| formula | symmetry | case | functional | remark | result |
|---|---|---|---|---|---|
| wurtzite-stannite Cu2ZnSiS4 | - | +0.75% uniaxial strain along [001] | r2SCAN meta-GGA | - | longest Zn–neighbour distance in the first coordination sphere 2.366 Å; ⟨ε⊥⟩ -0.180 % |
| BaGeSiS4 | P21/m | Si on Ge's site, in the growth that favours it most | r2SCAN+rVV10 with HSE06 band edges | further charges may be stable | formation energy ΔEf with the Fermi level at the center of the bandgap 1.41 eV |
| Ca3AuZn3 | C2/m | - | r2SCAN meta-GGA | - | theoretical band-gap energy (incl. SOC) 0.00 eV |
| Ti2NbAu | P4/mmm | - | r2SCAN meta-GGA | - | dNN(Ti–Nb) 2.78 Å; dNN(Ti–Au) 2.84 Å |